Ba<sub>2</sub>Ca<sub>2</sub>P<sub>2</sub>S (#139), electrons in the conduction band
functional: r2SCAN with spin–orbit coupling
remark: The undoped crystal's own electrons and holes change the coefficient by 10 μV/K or more up to 10¹⁸ per cm³ at 900 K, and the second set's often at heavier doping and lower temperature too. Those values hang on the gap, and on giving electrons and holes the same relaxation time. r2SCAN usually makes a gap too narrow. HSE06 gives these bands a gap of 1.13 eV
thermopower at 300 K for a doping level of 1e+18 cm⁻³: -387 uV/K
thermopower at 300 K for a doping level of 1e+19 cm⁻³: -199 uV/K
thermopower at 300 K for a doping level of 1e+20 cm⁻³: -68 uV/K

YAgSn<sub>2</sub>Se<sub>4</sub> (#10), electrons in the conduction band
functional: HSE06 with spin–orbit coupling
thermopower at 300 K for a doping level of 1e+18 cm⁻³: -402 uV/K
thermopower at 300 K for a doping level of 1e+19 cm⁻³: -230 uV/K
thermopower at 300 K for a doping level of 1e+20 cm⁻³: -121 uV/K
thermopower at 300 K for a doping level of 1e+21 cm⁻³: -54 uV/K

Mg<sub>2</sub>Rh<sub>5</sub>GaB<sub>2</sub> (#127), electrons in the conduction band
functional: r2SCAN with spin–orbit coupling
remark: The undoped crystal's own electrons and holes change the coefficient by 10 μV/K or more up to 10²¹ per cm³ at 300 K, up to 10²¹ at 600 K and up to 10²¹ at 900 K, and the second set's often at heavier doping and lower temperature too. Those values, of which some even have their sign reversed, hang on the overlap, and on giving electrons and holes the same relaxation time. r2SCAN can close a real gap
thermopower at 300 K for a doping level of 1e+18 cm⁻³: 11 uV/K
thermopower at 300 K for a doping level of 1e+19 cm⁻³: 11 uV/K
thermopower at 300 K for a doping level of 1e+20 cm⁻³: 11 uV/K
thermopower at 300 K for a doping level of 1e+21 cm⁻³: 11 uV/K

Y<sub>2</sub>CH<sub>2</sub> (#164), electrons in the conduction band
functional: r2SCAN with spin–orbit coupling
remark: The undoped crystal's own electrons and holes change the coefficient by 10 μV/K or more up to 10²¹ per cm³ at 300 K, up to 10²¹ at 600 K and up to 10²¹ at 900 K, and the second set's often at heavier doping and lower temperature too. Those values hang on the overlap, and on giving electrons and holes the same relaxation time. r2SCAN can close a real gap. HSE06 gives these bands no gap
thermopower at 300 K for a doping level of 1e+18 cm⁻³: -28 uV/K
thermopower at 300 K for a doping level of 1e+19 cm⁻³: -28 uV/K
thermopower at 300 K for a doping level of 1e+20 cm⁻³: -30 uV/K
thermopower at 300 K for a doping level of 1e+21 cm⁻³: -31 uV/K

RbAu<sub>3</sub>Se<sub>2</sub> (#164), electrons in the conduction band
functional: r2SCAN with spin–orbit coupling
thermopower at 300 K for a doping level of 1e+18 cm⁻³: -436 uV/K
thermopower at 300 K for a doping level of 1e+19 cm⁻³: -242 uV/K
thermopower at 300 K for a doping level of 1e+20 cm⁻³: -87 uV/K
thermopower at 300 K for a doping level of 1e+21 cm⁻³: -41 uV/K

CaSi2O5 (P-1), electrons
functional: r2SCAN with spin–orbit coupling
thermopower at 300 K for a doping level of 1e+18 cm⁻³: -396 uV/K
thermopower at 300 K for a doping level of 1e+19 cm⁻³: -206 uV/K
thermopower at 300 K for a doping level of 1e+20 cm⁻³: -65 uV/K

C<sub>5</sub>H<sub>5</sub>Cs (#62), holes in the valence band
functional: r2SCAN with spin–orbit coupling
remark: The holes are so heavy that they may hop rather than move in bands, which the calculation assumes
thermopower at 300 K for a doping level of 1e+18 cm⁻³: 805 uV/K
thermopower at 300 K for a doping level of 1e+19 cm⁻³: 607 uV/K
thermopower at 300 K for a doping level of 1e+20 cm⁻³: 408 uV/K
thermopower at 300 K for a doping level of 1e+21 cm⁻³: 209 uV/K

MgHgSi<sub>2</sub>As<sub>4</sub> (#82), electrons in the conduction band
functional: r2SCAN with spin–orbit coupling
thermopower at 300 K for a doping level of 1e+18 cm⁻³: -227 uV/K
thermopower at 300 K for a doping level of 1e+19 cm⁻³: -110 uV/K
thermopower at 300 K for a doping level of 1e+20 cm⁻³: -54 uV/K

Zr<sub>2</sub>TiO<sub>6</sub> (#136), holes in the valence band
functional: HSE06 with spin–orbit coupling
thermopower at 300 K for a doping level of 1e+18 cm⁻³: 575 uV/K
thermopower at 300 K for a doping level of 1e+19 cm⁻³: 378 uV/K
thermopower at 300 K for a doping level of 1e+20 cm⁻³: 189 uV/K
thermopower at 300 K for a doping level of 1e+21 cm⁻³: 54 uV/K

(NH<sub>4</sub>)<sub>2</sub>NaAlF<sub>6</sub> (#225), electrons in the conduction band
functional: HSE06 with spin–orbit coupling
thermopower at 300 K for a doping level of 1e+18 cm⁻³: -413 uV/K
thermopower at 300 K for a doping level of 1e+19 cm⁻³: -221 uV/K
thermopower at 300 K for a doping level of 1e+20 cm⁻³: -72 uV/K

HfB2O5 (P21/c), electrons
functional: HSE06 with spin–orbit coupling
thermopower at 300 K for a doping level of 1e+18 cm⁻³: -605 uV/K
thermopower at 300 K for a doping level of 1e+19 cm⁻³: -408 uV/K
thermopower at 300 K for a doping level of 1e+20 cm⁻³: -218 uV/K
thermopower at 300 K for a doping level of 1e+21 cm⁻³: -82 uV/K

C<sub>10</sub>H<sub>16</sub>Ag<sub>2</sub>I<sub>4</sub>N<sub>4</sub> (#2), electrons in the conduction band
functional: r2SCAN with spin–orbit coupling
thermopower at 300 K for a doping level of 1e+18 cm⁻³: -598 uV/K
thermopower at 300 K for a doping level of 1e+19 cm⁻³: -400 uV/K
thermopower at 300 K for a doping level of 1e+20 cm⁻³: -212 uV/K
thermopower at 300 K for a doping level of 1e+21 cm⁻³: -60 uV/K

pyrochlore In<sub>2</sub>Ge<sub>2</sub>O<sub>7</sub>, holes in the valence band
functional: r2SCAN with spin–orbit coupling
thermopower at 300 K for a doping level of 1e+18 cm⁻³: 801 uV/K
thermopower at 300 K for a doping level of 1e+19 cm⁻³: 602 uV/K
thermopower at 300 K for a doping level of 1e+20 cm⁻³: 404 uV/K
thermopower at 300 K for a doping level of 1e+21 cm⁻³: 207 uV/K

Cu<sub>2</sub>AuSbS<sub>4</sub> (#121), holes in the valence band
functional: r2SCAN with spin–orbit coupling
remark: The undoped crystal's own electrons and holes change the coefficient by 10 μV/K or more up to 10²⁰ per cm³ at 300 K, up to 10²⁰ at 600 K and up to 10²¹ at 900 K, and the second set's often at heavier doping and lower temperature too. Those values hang on the overlap, and on giving electrons and holes the same relaxation time. r2SCAN can close a real gap. HSE06 gives these bands a gap of 0.34 eV
thermopower at 300 K for a doping level of 1e+18 cm⁻³: 3 uV/K
thermopower at 300 K for a doping level of 1e+19 cm⁻³: 16 uV/K
thermopower at 300 K for a doping level of 1e+20 cm⁻³: 95 uV/K
thermopower at 300 K for a doping level of 1e+21 cm⁻³: 62 uV/K

RuAl2 (I4/mmm), holes
functional: r2SCAN with spin–orbit coupling
remark: The undoped crystal's own electrons and holes change the coefficient by 10 μV/K or more up to 10¹⁹ per cm³ at 300 K, up to 10²⁰ at 600 K and up to 10²⁰ at 900 K, and the second set's often at heavier doping and lower temperature too. Those values hang on the overlap, and on giving electrons and holes the same relaxation time. HSE06 gives these bands a gap of 0.45 eV
thermopower at 300 K for a doping level of 1e+18 cm⁻³: 42 uV/K
thermopower at 300 K for a doping level of 1e+19 cm⁻³: 49 uV/K
thermopower at 300 K for a doping level of 1e+20 cm⁻³: 72 uV/K
thermopower at 300 K for a doping level of 1e+21 cm⁻³: 40 uV/K

KSr<sub>4</sub>(BO<sub>3</sub>)<sub>3</sub> (#40), electrons in the conduction band
functional: HSE06 with spin–orbit coupling
thermopower at 300 K for a doping level of 1e+18 cm⁻³: -404 uV/K
thermopower at 300 K for a doping level of 1e+19 cm⁻³: -213 uV/K
thermopower at 300 K for a doping level of 1e+20 cm⁻³: -68 uV/K

tetragonal SrTiO<sub>3</sub> (#140), electrons in the conduction band
functional: r2SCAN with spin–orbit coupling
thermopower at 300 K for a doping level of 1e+18 cm⁻³: -612 uV/K
thermopower at 300 K for a doping level of 1e+19 cm⁻³: -414 uV/K
thermopower at 300 K for a doping level of 1e+20 cm⁻³: -227 uV/K
thermopower at 300 K for a doping level of 1e+21 cm⁻³: -83 uV/K

AlSnSe (#166), electrons in the conduction band
functional: r2SCAN with spin–orbit coupling
remark: The undoped crystal's own electrons and holes change the coefficient by 10 μV/K or more up to 10²¹ per cm³ at 300 K, up to 10²¹ at 600 K and up to 10²¹ at 900 K, and the second set's often at heavier doping and lower temperature too. Those values, of which some even have their sign reversed, hang on the overlap, and on giving electrons and holes the same relaxation time. r2SCAN can close a real gap. HSE06 gives these bands no gap
thermopower at 300 K for a doping level of 1e+21 cm⁻³: -41 uV/K

Ba<sub>2</sub>Cu<sub>2</sub>O<sub>5</sub> (#33), holes in the valence band
functional: r2SCAN with spin–orbit coupling
remark: The undoped crystal's own electrons and holes change the coefficient by 10 μV/K or more up to 10¹⁹ per cm³ at 900 K, and the second set's often at heavier doping and lower temperature too. Those values, of which some even have their sign reversed, hang on the gap, and on giving electrons and holes the same relaxation time. r2SCAN usually makes a gap too narrow; The holes are so heavy that they may hop rather than move in bands, which the calculation assumes
thermopower at 300 K for a doping level of 1e+18 cm⁻³: 794 uV/K
thermopower at 300 K for a doping level of 1e+19 cm⁻³: 596 uV/K
thermopower at 300 K for a doping level of 1e+20 cm⁻³: 397 uV/K
thermopower at 300 K for a doping level of 1e+21 cm⁻³: 197 uV/K

K<sub>3</sub>SbS<sub>4</sub> (#36), holes in the valence band
functional: r2SCAN with spin–orbit coupling
thermopower at 300 K for a doping level of 1e+18 cm⁻³: 626 uV/K
thermopower at 300 K for a doping level of 1e+19 cm⁻³: 430 uV/K
thermopower at 300 K for a doping level of 1e+20 cm⁻³: 246 uV/K
thermopower at 300 K for a doping level of 1e+21 cm⁻³: 101 uV/K

chalcopyrite CuGaS<sub>2</sub> (#122), holes in the valence band
functional: r2SCAN with spin–orbit coupling
thermopower at 300 K for a doping level of 1e+18 cm⁻³: 519 uV/K
thermopower at 300 K for a doping level of 1e+19 cm⁻³: 328 uV/K
thermopower at 300 K for a doping level of 1e+20 cm⁻³: 176 uV/K
thermopower at 300 K for a doping level of 1e+21 cm⁻³: 81 uV/K

Mg<sub>2</sub>ScNbN<sub>4</sub> (#10), electrons in the conduction band
functional: HSE06 with spin–orbit coupling
thermopower at 300 K for a doping level of 1e+18 cm⁻³: -385 uV/K
thermopower at 300 K for a doping level of 1e+19 cm⁻³: -198 uV/K
thermopower at 300 K for a doping level of 1e+20 cm⁻³: -66 uV/K

SrGa<sub>4</sub>O<sub>7</sub> (#31), holes in the valence band
functional: r2SCAN with spin–orbit coupling
remark: The holes are so heavy that they may hop rather than move in bands, which the calculation assumes
thermopower at 300 K for a doping level of 1e+18 cm⁻³: 753 uV/K
thermopower at 300 K for a doping level of 1e+19 cm⁻³: 555 uV/K
thermopower at 300 K for a doping level of 1e+20 cm⁻³: 356 uV/K
thermopower at 300 K for a doping level of 1e+21 cm⁻³: 153 uV/K

BiSe2 (C2/m), electrons
functional: r2SCAN with spin–orbit coupling
remark: The undoped crystal's own electrons and holes change the coefficient by 10 μV/K or more up to 10¹⁹ per cm³ at 900 K, and the second set's often at heavier doping and lower temperature too. Those values hang on the gap, and on giving electrons and holes the same relaxation time. r2SCAN usually makes a gap too narrow. HSE06 gives these bands a gap of 0.99 eV
thermopower at 300 K for a doping level of 1e+18 cm⁻³: -337 uV/K
thermopower at 300 K for a doping level of 1e+19 cm⁻³: -174 uV/K
thermopower at 300 K for a doping level of 1e+20 cm⁻³: -105 uV/K
thermopower at 300 K for a doping level of 1e+21 cm⁻³: -33 uV/K